Computed values

According to HSE, a fluorine substitutional on oxygen in Lu3Ga5O12 garnet (remark: further charges may be stable) has a transition level above valence band (+1/0) of 5.18 eV and a transition level below conduction band (+1/0) of 0.03 eV. According to r2SCAN+rVV10, rubidium erbium magnesium chloride (RbErMgCl6) (P-31c, no. 163) has a distance to the next valence band of 0.00 eV. At the r2SCAN+rVV10 level, mercury cadmium selenide (HgCd2Se3) (Cc, no. 9) shows a shear modulus of 14 GPa and a Young's modulus of 38 GPa. At the r²SCAN level, intermetallic BaIrIn (P2_1/c, no. 14) shows a states at the Fermi level per eV per atom of its element (Ba 5d) of 0.29, a states at the Fermi level per eV per atom of its element (Ir 5d) of 0.40, a states at the Fermi level per eV per atom of its element (In 5s) of 0.034 and a states at the Fermi level per eV per atom of its element (In 5p) of 0.46. According to GGA-PBEsol, Al6MoO12 (R-3) has a theoretical band gap of 2.47 eV. According to PET-MAD-S 1.6 (machine-learned potential), Mo8Si3Ge (P422, no. 89) has an energy of formation of -0.24 eV per atom. According to r²SCAN, NiPt12In3 (P4/mmm) has a field gradient Vzz (Ni) of -2.12 ×10²¹ V/m², a quadrupole coupling size (Ni) of 8.29 MHz and a highest NQR line (Ni) of 4.56 MHz. According to r2SCAN+rVV10, NiAu2(NH3)2(CN)4 (C2/c, no. 15) has a gap slope with pressure of -446 meV/GPa, a theoretical gap slope with log volume of 7.21 eV, a theoretical least direct gap slope with log volume of 7.21 eV, a log moment slope with log volume of 0.00 and a hydrostatic bulk modulus of 16.2 GPa.